Computed values

NiCu3Ga4Al4 in I-42m by DFT (r2SCAN) => unit cell volume 369.4 Å³, number of atoms in the cell 24